Formula  Symmetry  Case  Theory  Result
Au5 Ba6 Bi1  Immm, #71  -  DFT-r2SCAN  E_hull 56 meV atom⁻¹; energy of cohesion 3.46 eV atom⁻¹; total density of states (TDOS) at E_F 0.73 per eV per atom; band-structure Sommerfeld coefficient γ_band 20.8 mJ/(mol K²); mass per unit volume 8.39 g/cm3; E_form (SOC) -0.809 eV atom⁻¹
(101)-oriented Nb1 Sn2 surface  I4/mcm, #140  4.3 Å film  PBEsol+DMFT  electronic specific-heat coefficient γ 5.079 mJ/(mol K²)